K2CaCl4 in Pbam by r2SCAN+rVV10 shifted to the HSE06 gap -> a-axis refractive index at 589 nm 1.61, n (E ∥ b, λ = 589 nm) 1.61, n (E ∥ c, λ = 589 nm) 1.62
Pa(SO₄)₂Br in #164 by r2SCAN shifted to the HSE06 gap+SOC -> n_o(589 nm) 2.01, n (E ∥ c, λ = 589 nm) 2.52
Co₃Cr(PO₄)₄ in #6 by r2SCAN+U shifted to the HSE06 gap -> n (E ∥ b, λ = 589 nm) 1.92, refractive index n at 29° from [100] (λ = 589 nm) 2.11, refractive index (589 nm, 30° from c) 2.32
Rb2BaPaSe4 in P2/m by r2SCAN+rVV10 shifted to the HSE06 gap -> refractive index (589 nm, 34° from c) 2.09, n (E ∥ b, λ = 589 nm) 2.20, refractive index n at 16° from [100] (λ = 589 nm) 2.24
Tl₂GeF₄ in #42 by r2SCAN shifted to the HSE06 gap -> a-axis refractive index at 589 nm 1.86, n (E ∥ b, λ = 589 nm) 1.86, n (E ∥ c, λ = 589 nm) 1.79
C₁₂H₃₀N₄O₄ in #2 by r2SCAN+rVV10 shifted to the HSE06 gap -> refractive index (589 nm, 29° from c) 1.54, refractive index n at 20° from [100] (λ = 589 nm) 1.62, index of refraction at 589 nm along a principal axis tilted 49° from b 1.63
BaAu2GeTe2S2 in C2 by r2SCAN+rVV10 shifted to the HSE06 gap -> n (E ∥ b, λ = 589 nm) 3.14, refractive index (589 nm, 62° from c) 3.29, refractive index n at 24° from [100] (λ = 589 nm) 3.56
CsAgCdCl₄ in #11 by r2SCAN+rVV10 shifted to the HSE06 gap -> n (E ∥ b, λ = 589 nm) 1.77, refractive index along a* (λ = 589 nm) 1.78, n (E ∥ c, λ = 589 nm) 1.81
RaY₂F₈ in #12 by r2SCAN shifted to the HSE06 gap -> refractive index (589 nm, 39° from c) 1.55, refractive index n at 31° from [100] (λ = 589 nm) 1.56, n (E ∥ b, λ = 589 nm) 1.57
Na4Ag2BiP in Amm2 by r2SCAN shifted to the HSE06 gap -> a-axis refractive index at 589 nm 3.26, n (E ∥ b, λ = 589 nm) 3.42, n (E ∥ c, λ = 589 nm) 4.96
Fr2ThO3 in C2/m by r2SCAN shifted to the HSE06 gap -> refractive index at 589 nm nearly normal to the ab plane 1.96, refractive index n at 5° from [100] (λ = 589 nm) 2.00, n (E ∥ b, λ = 589 nm) 2.00
Rb₂ZnCo₃F₁₂ in #2 by r2SCAN+U shifted to the HSE06 gap -> index of refraction at 589 nm along a principal axis tilted 56° from b 1.50, refractive index n at 33° from [100] (λ = 589 nm) 1.59, refractive index (589 nm, 7° from c) 1.72
RbLi₂AsS₄ in #121 by r2SCAN shifted to the HSE06 gap -> n_o(589 nm) 2.13, n (E ∥ c, λ = 589 nm) 2.11
cerium(III) formate in #160 by r2SCAN+U shifted to the HSE06 gap -> n_o(589 nm) 1.68, n (E ∥ c, λ = 589 nm) 1.66
SrC₄O₄·3H₂O in #2 by r2SCAN+rVV10 shifted to the HSE06 gap -> refractive index n at 22° from [100] (λ = 589 nm) 1.52, refractive index (589 nm, 19° from c) 1.91, index of refraction at 589 nm along a principal axis tilted 42° from b 1.92
CuPt-ordered In₂AsP in #160 by r2SCAN+rVV10 shifted to the HSE06 gap -> n_o(589 nm) 3.61, n (E ∥ c, λ = 589 nm) 3.60